Simulation summary

Within r2SCAN+rVV10, CuNbCO5 (Pbca) is found to have a unit cell volume (Z = 8) of 691.2 Å³. In2AuY (I4/mmm, No. 139) was studied in r2SCAN, where its unit cell volume (Z = 4) equals 368.0 Å³. Hf2TiS6 (P-3m1) was studied in r2SCAN+D3(BJ), where its volume of the conventional unit cell equals 191.7 Å³ and its number of atoms in the cell equals 9. Ca3PtPd8 (R-3m) was studied in HSE06, where its cell volume V (hexagonal axes) equals 663.6 Å³ and its number of formula units Z equals 3. Within r2SCAN, NiCoMg (Imma, No. 74) is found to have a unit-cell volume (Z = 4) of 158.2 Å³. ZnAlN (P63mc) was studied in r2SCAN, where its unit-cell volume equals 83.40 Å³, its number of formula units Z equals 2 and its volume per atom equals 13.90 Å³. CdTe (P63/mmc) was studied in SG4, where its conventional cell volume (4 atoms) equals 108.7 Å³. Within r2SCAN+rVV10, Bi2SbTe3 (P-3m1) is found to have a cell volume of 410.0 Å³, a number of atoms in the cell of 12 and a volume per atom of 34.17 Å³.